We ran r2SCAN meta-GGA on copper(II) phosphate (Cu3(PO4)2) (P1̄) and found that its constant-volume heat capacity (Cv, 50 K) is 34 J/(mol K), its constant-volume heat capacity (Cv, 100 K) is 90 J/(mol K), its constant-volume heat capacity (Cv, 200 K) is 170 J/(mol K), its constant-volume heat capacity (Cv, 298 K) is 218 J/(mol K), its constant-volume heat capacity (Cv, 600 K) is 285 J/(mol K) and its constant-volume heat capacity (Cv, 1000 K) is 308 J/(mol K).

When zinc aluminate spinel (ZnAl2O4) is calculated with r2SCAN meta-GGA, the constant-volume heat capacity (Cv, 50 K) is 7.0 J/(mol K), the constant-volume heat capacity (Cv, 100 K) is 29.4 J/(mol K), the constant-volume heat capacity (Cv, 200 K) is 82.6 J/(mol K), the constant-volume heat capacity (Cv, 298 K) is 117.6 J/(mol K), the constant-volume heat capacity (Cv, 600 K) is 156.8 J/(mol K) and the constant-volume heat capacity (Cv, 1000 K) is 168.0 J/(mol K). Measurements on ZnAl2O4 (Fd-3m) find a heat capacity of 119.36 J/(mol K) (298 K).

When pyrochlore Y2Ti2O7 (Fd-3m) is calculated with r2SCAN meta-GGA, the constant-volume heat capacity (Cv, 50 K) is 36 J/(mol K), the constant-volume heat capacity (Cv, 100 K) is 89 J/(mol K), the constant-volume heat capacity (Cv, 200 K) is 170 J/(mol K), the constant-volume heat capacity (Cv, 298 K) is 213 J/(mol K), the constant-volume heat capacity (Cv, 600 K) is 255 J/(mol K) and the constant-volume heat capacity (Cv, 1000 K) is 267 J/(mol K).

We ran r2SCAN+U on the calcium iron tin oxide CaFeSn₂O₆ (P4₂/nmc) and found that its constant-volume heat capacity (Cv, 50 K) is 27 J/(mol K), its constant-volume heat capacity (Cv, 100 K) is 81 J/(mol K), its constant-volume heat capacity (Cv, 200 K) is 157 J/(mol K), its constant-volume heat capacity (Cv, 298 K) is 195 J/(mol K), its constant-volume heat capacity (Cv, 600 K) is 233 J/(mol K) and its constant-volume heat capacity (Cv, 1000 K) is 243 J/(mol K).